Simulation summary

* CsTlSb (space group P-1): r²SCAN+rVV10 density of states at the Fermi level with spin-orbit coupling 0.02 per eV per atom
* monoclinic AuMgF6 (space group C2/c): r2SCAN hole mass 15° off [10−1] 35 m₀, b-axis hole effective mass 39 m₀
* orthorhombic GaMnCa2S5 (space group Cmc2_1): r2SCAN incompressibility 51 GPa
* hexagonal VC (space group P6_3/mmc): PBEsol average DOS within approximately ±0.4 eV of the Fermi level 0.768 states/eV per atom, largest single-site spin moment (m_max) 0.004 Bohr magnetons, spin polarisation of the electronic states near the Fermi level 2.01 %